Calculated properties

B20 RhSn by the bands' velocities (r²SCAN, with PBEsol's spin-orbit correction) → unscreened free-carrier plasma energy (r2SCAN meta-GGA, any SOC correction included) 1.81 eV